Calculations on ScAsO3 (R3m) with SevenNet-0 (machine-learned potential) yield a unit cell volume (hexagonal axes, 15 atoms) of 224.1 Å³.

With PBEsol, we obtain for WO2 (Pa-3) a unit cell volume (12 atoms) of 121.5 Å³.

With PET-OMat-S+D3(BJ) (machine-learned potential), we obtain for 3R-CuAlO2 a unit cell volume (hexagonal axes, Z = 3) of 119.3 Å³ and a volume per atom of 9.942 Å³.

Calculations on TiNiSi (P-62m) with SevenNet-0 (machine-learned potential) yield a unit cell volume (9 atoms) of 118.1 Å³.

With r²SCAN, we obtain for Y3Co (Pnma) a unit cell volume of 422.6 Å³, a number of formula units Z of 4 and a volume per atom of 26.41 Å³.

With PBE, we obtain for Ge2Si (P3m1) a unit cell volume of 136.1 Å³, a number of formula units Z of 2 and a volume per atom of 22.68 Å³.

Calculations on Sr3Ca12La (P4/mmm) with r²SCAN yield a unit cell volume of 728.5 Å³ and a number of formula units Z of 1.

Calculations on AuCu3Hg4 (P4/mmm) with r2SCAN+SOC yield a unit cell volume (Z = 1) of 135.4 Å³.

With r²SCAN, we obtain for CsMnBr3 (P63/mmc) (remark: not the ground state) a unit cell volume of 333.7 Å³ and a number of formula units Z of 2.

With HSE06, we obtain for Ba2FeWO6 (Fm-3m) a unit cell volume (40 atoms) of 539.6 Å³.

Calculations on Sr2InGe (Amm2) with r2SCAN+rVV10 yield a unit cell volume (8 atoms) of 255.8 Å³ and a volume per atom of 31.98 Å³.

Calculations on K2NaNpBr8 (P2/m) with r2SCAN+rVV10 yield a unit cell volume of 426.0 Å³, a number of atoms in the cell of 12 and a volume per atom of 35.50 Å³.